First-principles data

rhombohedral LaSbTi2O6 [R3] by PBE -> volume of the conventional unit cell (hexagonal axes) 388.4 Å³, number of formula units Z 3
3R-MoS2 [R3m] by GFN1-xTB (tight binding) (remark: doubtful: it relaxed to a cell whose proportions differ from the given one's by over 8%) -> volume of the conventional unit cell (hexagonal axes) 160.1 Å³, number of atoms in the cell 9
monoclinic InAl2SeS2 [C2/m] by PET-OMat-S+D3(BJ) (machine-learned potential) -> volume of the conventional unit cell (24 atoms) 584.2 Å³, volume per atom 24.34 Å³
rhombohedral IrRh2NiAl4 [R-3m] by PBEsol -> volume of the conventional unit cell (hexagonal axes) 310.4 Å³, number of formula units Z 3